Simulation summary

According to r2SCAN+rVV10 and r2SCAN, GaAlP2S8 [P222] has a Fröhlich α (holes) of 1.34, a hole-polaron binding energy Eb of 68 meV and an average ħω_LO of 50 meV.
At the DFT-r2SCAN level, SrGe₂P₂ [P4₂mc] shows a Fröhlich α (holes) of 0.660, a hole-polaron binding energy Eb of 14 meV, a polaron mass for holes of 0.37 m₀ and an average ħω_LO of 21 meV.
At the r2SCAN+rVV10 and r2SCAN level, RhPS₄ [P1̄] shows a Fröhlich α (holes) of 0.487, a hole-polaron binding energy Eb of 19 meV and an average ħω_LO of 39 meV.
At the r2SCAN+rVV10 and r2SCAN level, In₂S₃ (indium sulfide) [Cm] shows a Fröhlich α (holes) of 3.46, a hole-polaron binding energy Eb of 77 meV, a polaron mass for holes of 2.9 m₀ and an average ħω_LO of 21 meV.